Computed values

Q: What does vdW-DF2 give for CaS3 [Aea2] (-0.75% biaxial strain in the (001) plane)?
A: The volume per atom is 23.8 Å^3/atom.

Q: What does HISS+SOC give for CBr4 [I-42m] (at 2 GPa)?
A: The CBM effective mass is 0.94 mₑ.